DFT results

According to r2SCAN+rVV10 shifted to the HSE06 gap, ordered BaI0.5Cl1.5 (P-4m2) has an optical absorption edge at 1 μm⁻¹ (direct transitions only) of 5.72 eV, a calculated absorption onset relative to the band gap of 0.23 eV, an optical absorption edge at 10 μm⁻¹ (direct transitions only) of 6.15 eV, a linear absorption coefficient (direct transitions, 589 nm) of 0.00 per μm and an ideal solar cell efficiency for a 0.5 μm thick absorber with direct absorption only of 0.0 %.
At the r2SCAN+rVV10 shifted to the HSE06 gap level, Cs2MgBr4 (I4/mmm) shows an optical absorption edge at 1 μm⁻¹ (direct transitions only) of 5.25 eV, a calculated absorption onset relative to the band gap of 0.25 eV, an optical absorption edge at 10 μm⁻¹ (direct transitions only) of 6.29 eV, a linear absorption coefficient (direct transitions, 589 nm) of 0.00 per μm and an ideal solar cell efficiency for a 0.5 μm thick absorber with direct absorption only of 0.0 %.
According to r2SCAN shifted to the HSE06 gap, Sc6PuO12 (R-3) has an optical absorption edge at 1 μm⁻¹ (direct transitions only) of 2.89 eV, a calculated absorption onset relative to the band gap of 0.09 eV, an optical absorption edge at 10 μm⁻¹ (direct transitions only) of 4.59 eV, a linear absorption coefficient (direct transitions, 589 nm) of 0.00 per μm and an ideal solar cell efficiency for a 0.5 μm thick absorber with direct absorption only of 2.1 %.
At the r2SCAN shifted to the HSE06 gap level, K2CdAu4S4 (Ibam) shows an optical absorption edge at 1 μm⁻¹ (direct transitions only) of 3.44 eV, a calculated absorption onset relative to the band gap of 0.60 eV, an optical absorption edge at 10 μm⁻¹ (direct transitions only) of 3.67 eV, a linear absorption coefficient (direct transitions, 589 nm) of 0.00 per μm and an ideal solar cell efficiency for a 0.5 μm thick absorber with direct absorption only of 1.5 %.
According to r2SCAN+U shifted to the HSE06 gap, BaIn2CrF8 (P-1) has an optical absorption edge at 1 μm⁻¹ (direct transitions only) of 4.35 eV, a calculated absorption onset relative to the band gap of 0.68 eV, an optical absorption edge at 10 μm⁻¹ (direct transitions only) of 4.97 eV, a linear absorption coefficient (direct transitions, 589 nm) of 0.00 per μm and an ideal solar cell efficiency for a 0.5 μm thick absorber with direct absorption only of 0.1 %.
At the r2SCAN shifted to the HSE06 gap level, TlPrMo2O8 (Pbcn) (remark: 4f levels left out) shows an optical absorption edge at 1 μm⁻¹ (direct transitions only) of 4.57 eV, a calculated absorption onset relative to the band gap of 0.21 eV, an optical absorption edge at 10 μm⁻¹ (direct transitions only) of 4.65 eV, a linear absorption coefficient (direct transitions, 589 nm) of 0.00 per μm and an ideal solar cell efficiency for a 0.5 μm thick absorber with direct absorption only of 0.0 %.
According to r2SCAN+U shifted to the HSE06 gap, RbCr3O8 (C2/m) has an optical absorption edge at 1 μm⁻¹ (direct transitions only) of 3.25 eV, a calculated absorption onset relative to the band gap of 0.11 eV, an optical absorption edge at 10 μm⁻¹ (direct transitions only) of 3.35 eV, a linear absorption coefficient (direct transitions, 589 nm) of 0.00 per μm and an ideal solar cell efficiency for a 0.5 μm thick absorber with direct absorption only of 2.5 %.
At the r2SCAN shifted to the HSE06 gap level, FrOsF6 (R-3) shows an optical absorption edge at 1 μm⁻¹ (direct transitions only) of 3.82 eV, a calculated absorption onset relative to the band gap of 0.00 eV, an optical absorption edge at 10 μm⁻¹ (direct transitions only) of 6.57 eV, a linear absorption coefficient (direct transitions, 589 nm) of 0.00 per μm and an ideal solar cell efficiency for a 0.5 μm thick absorber with direct absorption only of 0.1 %.
According to r2SCAN shifted to the HSE06 gap, Li4ZnN3H3 (Imm2) has an optical absorption edge at 1 μm⁻¹ (direct transitions only) of 3.52 eV, a calculated absorption onset relative to the band gap of 0.03 eV, an optical absorption edge at 10 μm⁻¹ (direct transitions only) of 4.87 eV, a linear absorption coefficient (direct transitions, 589 nm) of 0.00 per μm and an ideal solar cell efficiency for a 0.5 μm thick absorber with direct absorption only of 1.1 %.
At the r2SCAN shifted to the HSE06 gap level, BaCdP2O7 (P-1) shows an optical absorption edge at 1 μm⁻¹ (direct transitions only) of 6.47 eV, a calculated absorption onset relative to the band gap of 0.77 eV, an optical absorption edge at 10 μm⁻¹ (direct transitions only) of 7.27 eV, a linear absorption coefficient (direct transitions, 589 nm) of 0.00 per μm and an ideal solar cell efficiency for a 0.5 μm thick absorber with direct absorption only of 0.0 %.
According to r2SCAN shifted to the HSE06 gap, Nd2Cu(SO4)2(TeO3)2 (P-1) (remark: 4f levels left out) has an optical absorption edge at 1 μm⁻¹ (direct transitions only) of 4.63 eV, a calculated absorption onset relative to the band gap of 0.26 eV, an optical absorption edge at 10 μm⁻¹ (direct transitions only) of 4.68 eV, a linear absorption coefficient (direct transitions, 589 nm) of 0.00 per μm and an ideal solar cell efficiency for a 0.5 μm thick absorber with direct absorption only of 0.0 %.
At the r2SCAN+rVV10 shifted to the HSE06 gap level, RbTlB2Br8 (R-3) shows an optical absorption edge at 1 μm⁻¹ (direct transitions only) of 5.66 eV, a calculated absorption onset relative to the band gap of 0.12 eV, an optical absorption edge at 10 μm⁻¹ (direct transitions only) of 5.76 eV, a linear absorption coefficient (direct transitions, 589 nm) of 0.00 per μm and an ideal solar cell efficiency for a 0.5 μm thick absorber with direct absorption only of 0.0 %.
According to r2SCAN+rVV10 shifted to the HSE06 gap, C10H10CuN2O4 (P-1) has an optical absorption edge at 1 μm⁻¹ (direct transitions only) of 4.28 eV, a calculated absorption onset relative to the band gap of 0.41 eV, a linear absorption coefficient (direct transitions, 589 nm) of 0.00 per μm and an ideal solar cell efficiency for a 0.5 μm thick absorber with direct absorption only of 0.0 %.
According to r2SCAN shifted to the HSE06 gap, KCa2(HPO4)(H2PO4)3·2H2O (P1) has an optical absorption edge at 1 μm⁻¹ (direct transitions only) of 8.18 eV, a calculated absorption onset relative to the band gap of 0.96 eV, an optical absorption edge at 10 μm⁻¹ (direct transitions only) of 9.01 eV, a linear absorption coefficient (direct transitions, 589 nm) of 0.00 per μm and an ideal solar cell efficiency for a 0.5 μm thick absorber with direct absorption only of 0.0 %.
At the r2SCAN+rVV10 shifted to the HSE06 gap level, Cs3Bi2Br6Cl3 (P-3m1) shows an optical absorption edge at 1 μm⁻¹ (direct transitions only) of 3.39 eV, a calculated absorption onset relative to the band gap of 0.07 eV, an optical absorption edge at 10 μm⁻¹ (direct transitions only) of 3.77 eV, a linear absorption coefficient (direct transitions, 589 nm) of 0.00 per μm and an ideal solar cell efficiency for a 0.5 μm thick absorber with direct absorption only of 1.7 %.
At the r2SCAN shifted to the HSE06 gap level, K2CuCl2F2 (Cmce) shows an optical absorption edge at 1 μm⁻¹ (direct transitions only) of 4.22 eV, a calculated absorption onset relative to the band gap of 0.33 eV, an optical absorption edge at 10 μm⁻¹ (direct transitions only) of 4.25 eV, a linear absorption coefficient (direct transitions, 589 nm) of 0.00 per μm and an ideal solar cell efficiency for a 0.5 μm thick absorber with direct absorption only of 0.0 %.
At the r2SCAN shifted to the HSE06 gap level, Ac2IF5 (Immm) shows an optical absorption edge at 1 μm⁻¹ (direct transitions only) of 5.89 eV, a calculated absorption onset relative to the band gap of 0.11 eV, an optical absorption edge at 10 μm⁻¹ (direct transitions only) of 6.35 eV, a linear absorption coefficient (direct transitions, 589 nm) of 0.00 per μm and an ideal solar cell efficiency for a 0.5 μm thick absorber with direct absorption only of 0.0 %.
At the r2SCAN+rVV10 shifted to the HSE06 gap level, KCdBr2F (P21/m) shows an optical absorption edge at 1 μm⁻¹ (direct transitions only) of 4.73 eV, a calculated absorption onset relative to the band gap of 0.28 eV, an optical absorption edge at 10 μm⁻¹ (direct transitions only) of 5.26 eV, a linear absorption coefficient (direct transitions, 589 nm) of 0.00 per μm and an ideal solar cell efficiency for a 0.5 μm thick absorber with direct absorption only of 0.0 %.
According to r2SCAN+U shifted to the HSE06 gap, SrMgNiF6 (P-31c) has an optical absorption edge at 1 μm⁻¹ (direct transitions only) of 6.69 eV, a calculated absorption onset relative to the band gap of 0.05 eV, an optical absorption edge at 10 μm⁻¹ (direct transitions only) of 8.28 eV, a linear absorption coefficient (direct transitions, 589 nm) of 0.00 per μm and an ideal solar cell efficiency for a 0.5 μm thick absorber with direct absorption only of 0.0 %.
According to r2SCAN+rVV10 shifted to the HSE06 gap, KLiTeCl6 (P312) has an optical absorption edge at 1 μm⁻¹ (direct transitions only) of 3.80 eV, a calculated absorption onset relative to the band gap of 0.00 eV, an optical absorption edge at 10 μm⁻¹ (direct transitions only) of 3.87 eV, a linear absorption coefficient (direct transitions, 589 nm) of 0.00 per μm and an ideal solar cell efficiency for a 0.5 μm thick absorber with direct absorption only of 0.2 %.
According to r2SCAN shifted to the HSE06 gap, Rb4BeH6 (Cm) has an optical absorption edge at 1 μm⁻¹ (direct transitions only) of 4.33 eV, a calculated absorption onset relative to the band gap of 0.13 eV, an optical absorption edge at 10 μm⁻¹ (direct transitions only) of 4.41 eV, a linear absorption coefficient (direct transitions, 589 nm) of 0.00 per μm and an ideal solar cell efficiency for a 0.5 μm thick absorber with direct absorption only of 0.0 %.
According to r2SCAN+U shifted to the HSE06 gap, FrNiP3O9 (R32) has an optical absorption edge at 1 μm⁻¹ (direct transitions only) of 6.23 eV, a calculated absorption onset relative to the band gap of 0.02 eV, an optical absorption edge at 10 μm⁻¹ (direct transitions only) of 7.28 eV, a linear absorption coefficient (direct transitions, 589 nm) of 0.00 per μm and an ideal solar cell efficiency for a 0.5 μm thick absorber with direct absorption only of 0.0 %.
According to r2SCAN shifted to the HSE06 gap, RaTi(AsO4)2 (C2/m) has an optical absorption edge at 1 μm⁻¹ (direct transitions only) of 4.82 eV, a calculated absorption onset relative to the band gap of 0.41 eV, an optical absorption edge at 10 μm⁻¹ (direct transitions only) of 5.13 eV, a linear absorption coefficient (direct transitions, 589 nm) of 0.00 per μm and an ideal solar cell efficiency for a 0.5 μm thick absorber with direct absorption only of 0.0 %.
According to r2SCAN+rVV10 shifted to the HSE06 gap, Cs2LiErBr6 (R-3m) (remark: 4f levels left out) has an optical absorption edge at 1 μm⁻¹ (direct transitions only) of 5.68 eV, a calculated absorption onset relative to the band gap of 0.22 eV, an optical absorption edge at 10 μm⁻¹ (direct transitions only) of 5.83 eV, a linear absorption coefficient (direct transitions, 589 nm) of 0.00 per μm and an ideal solar cell efficiency for a 0.5 μm thick absorber with direct absorption only of 0.0 %.
According to r2SCAN shifted to the HSE06 gap, Na2SrPaF8 (I-4m2) has an optical absorption edge at 1 μm⁻¹ (direct transitions only) of 5.46 eV, a calculated absorption onset relative to the band gap of 2.28 eV, an optical absorption edge at 10 μm⁻¹ (direct transitions only) of 8.94 eV, a linear absorption coefficient (direct transitions, 589 nm) of 0.00 per μm and an ideal solar cell efficiency for a 0.5 μm thick absorber with direct absorption only of 0.1 %.
At the r2SCAN+U+rVV10 shifted to the HSE06 gap level, CsV(C2O4)2·6H2O (C2/m) shows an optical absorption edge at 1 μm⁻¹ (direct transitions only) of 4.61 eV, a calculated absorption onset relative to the band gap of 0.82 eV, an optical absorption edge at 10 μm⁻¹ (direct transitions only) of 4.74 eV, a linear absorption coefficient (direct transitions, 589 nm) of 0.00 per μm and an ideal solar cell efficiency for a 0.5 μm thick absorber with direct absorption only of 0.0 %.
According to r2SCAN+U shifted to the HSE06 gap, LiNi2P3O10 (P21/m) has an optical absorption edge at 1 μm⁻¹ (direct transitions only) of 5.77 eV, a calculated absorption onset relative to the band gap of 0.12 eV, an optical absorption edge at 10 μm⁻¹ (direct transitions only) of 6.84 eV, a linear absorption coefficient (direct transitions, 589 nm) of 0.00 per μm and an ideal solar cell efficiency for a 0.5 μm thick absorber with direct absorption only of 0.0 %.
At the r2SCAN+U shifted to the HSE06 gap level, TlSrCrF6 (Imma) shows an optical absorption edge at 1 μm⁻¹ (direct transitions only) of 5.15 eV, a calculated absorption onset relative to the band gap of 0.74 eV, an optical absorption edge at 10 μm⁻¹ (direct transitions only) of 7.29 eV, a linear absorption coefficient (direct transitions, 589 nm) of 0.00 per μm and an ideal solar cell efficiency for a 0.5 μm thick absorber with direct absorption only of 0.0 %.
According to r2SCAN+rVV10 shifted to the HSE06 gap, Pb5I2F8 (R3m) has an optical absorption edge at 1 μm⁻¹ (direct transitions only) of 4.52 eV, a calculated absorption onset relative to the band gap of 0.79 eV, an optical absorption edge at 10 μm⁻¹ (direct transitions only) of 4.58 eV, a linear absorption coefficient (direct transitions, 589 nm) of 0.00 per μm and an ideal solar cell efficiency for a 0.5 μm thick absorber with direct absorption only of 0.0 %.
At the r2SCAN+rVV10 shifted to the HSE06 gap level, C15H11NO2S (P-1) shows an optical absorption edge at 1 μm⁻¹ (direct transitions only) of 3.80 eV, a calculated absorption onset relative to the band gap of 0.41 eV, an optical absorption edge at 10 μm⁻¹ (direct transitions only) of 4.48 eV, a linear absorption coefficient (direct transitions, 589 nm) of 0.00 per μm and an ideal solar cell efficiency for a 0.5 μm thick absorber with direct absorption only of 0.7 %.
According to r2SCAN shifted to the HSE06 gap, LiBaYS3 (Cmcm) has an optical absorption edge at 1 μm⁻¹ (direct transitions only) of 3.31 eV, a calculated absorption onset relative to the band gap of 0.54 eV, an optical absorption edge at 10 μm⁻¹ (direct transitions only) of 4.31 eV, a linear absorption coefficient (direct transitions, 589 nm) of 0.00 per μm and an ideal solar cell efficiency for a 0.5 μm thick absorber with direct absorption only of 2.1 %.
At the r2SCAN shifted to the HSE06 gap level, Mg2Al3CrS8 (R-3m) shows an optical absorption edge at 1 μm⁻¹ (direct transitions only) of 3.36 eV, a calculated absorption onset relative to the band gap of 0.31 eV, an optical absorption edge at 10 μm⁻¹ (direct transitions only) of 3.67 eV, a linear absorption coefficient (direct transitions, 589 nm) of 0.00 per μm and an ideal solar cell efficiency for a 0.5 μm thick absorber with direct absorption only of 1.8 %.